Formula & Symmetry & Case & expt. & Method & Remark & Result \\
\hline
Nd2SnS5 & Pbam & - & - & r²SCAN & - & hole mass (along a) 0.62 m_e; hole mass (along c) 0.94 m_e; hole mass (along b) 1.6 m_e \\
alpha-Li2O(110) surface & - & outermost layer Li2O, subsurface Li2O, from the bulk band edges & - & HSE & - & surface ionization energy 5.85 eV \\
tetragonal SrHfO3 & I4/mcm, No. 140 & +3% (001) biaxial strain, out-of-plane dimension fixed & - & PET-OMAD-S+D3(BJ) (machine-learned potential) & - & energy relative to the unstrained cell 24.80 meV/atom; mean in-plane stress, positive in tension 9.437 GPa \\
trigonal Ti8Al2C3N3 & P3m1, No. 156 & - & - & LDA & - & density of states within about 0.4 eV of the Fermi level 0.436 states/eV per atom \\
trigonal Mn4Nb2O9 & P-3c1, No. 165 & - & ordered moment = 5 μB (ordered corundum, for Mn) & GGA-PBEsol & - & spin moment of Mn 3.84 μB \\
rock-salt TiC & Fm-3m & - & - & r²SCAN & - & strongest Raman line efficiency 0 ×10⁻⁹ per cm per sr; total Raman efficiency 0 ×10⁻⁹ per cm per sr \\
tetragonal Hg3BeTe4 & I-42m, No. 121 & - & - & HSE06 + SOC & - & undoped Seebeck coefficient (a, 300 K) -754 μV/K; undoped Seebeck coefficient (a, 600 K) -389 μV/K; undoped Seebeck coefficient (a, 900 K) -259 μV/K; undoped Seebeck coefficient (c, 300 K) -747 μV/K; undoped Seebeck coefficient (c, 600 K) -344 μV/K; undoped Seebeck coefficient (c, 900 K) -217 μV/K \\
tetragonal In2SnBi & P4mm, No. 99 & - & - & r²SCAN+rVV10 & - & states at Fermi level with spin-orbit coupling 0.48 per eV per atom \\
orthorhombic Al2O3 & Pna21, No. 33 & CB electrons & - & HSE06 + SOC & - & Seebeck coefficient at 900 K (doping 1e+18 per cm³) -513 μV/K; Seebeck coefficient at 900 K (doping 1e+19 per cm³) -317 μV/K; Seebeck coefficient at 900 K (doping 1e+20 per cm³) -139 μV/K \\
Cd2MnO4 & Pbam & - & - & r²SCAN+U & not an altermagnet, but too close in energy to one to be ranked & spin polarisation of a current along its best direction 0.00 %; largest altermagnetic splitting 0.00 eV; mean altermagnetic splitting 0.000 eV \\
AlSb & - & (110) plane strained biaxially by -1.5% & unstrained AlSb (zincblende, F-43m): static permittivity = 11 & GGA-PBEsol & - & static dielectric constant 13.1 \\
FeNiPt & C2 & - & - & r²SCAN & - & magnetisation 1.26 T; spin polarisation at Fermi level -52 % \\
Tl2CuCl2F2 & Cmce & - & - & r²SCAN+rVV10 shifted to the HSE06 gap & - & calculated onset above band gap 0.10 eV; onset of direct absorption at 10 per μm 3.13 eV; direct absorption at 589 nm 0.00 per μm; efficiency of an ideal solar cell 0.5 μm thick by direct absorption 8.9 % \\
monoclinic V4CrFe & C2/m, No. 12 & - & - & r²SCAN & - & states at the Fermi level 0.55 per eV per atom \\
monoclinic CoBr2·4H2O & P21/c, No. 14 & - & - & r²SCAN+U+rVV10 & - & electrons per atom (filled shells, Co 3d) 7.2; band centre from the valence band top (filled shells, Co 3d) -2.36 eV; electrons per atom (filled shells, O 2p) 5.0; band centre from the valence band top (filled shells, O 2p) -4.86 eV; electrons per atom (filled shells, H 1s) 0.4; band centre from the valence band top (filled shells, H 1s) -7.42 eV \\
rhombohedral MgBeTeS & R3m, No. 160 & - & - & r²SCAN+rVV10 & - & shear modulus 26 GPa; Young's modulus 69 GPa \\